{"compound": "Mg2MnSbO6", "space_group": "P1, #1", "method": "r2SCAN+U", "barrier height for polarisation switching, upper bound [meV per atom]": 83.2}
{"compound": "MgAl10O16", "space_group": "R3m", "method": "r2SCAN", "barrier height for polarisation switching, upper bound [meV per atom]": 256, "upper bound to the double-well depth of the polar distortion [meV per atom]": 161, "intrinsic coercive field Ec (upper bound) [MV/cm]": 2547, "energy of the nonpolar reference structure relative to the polar phase [meV per atom]": 161}
{"compound": "Li2VO(SO4)2", "space_group": "I4cm", "method": "r2SCAN+U", "barrier height for polarisation switching, upper bound [meV per atom]": 97.8}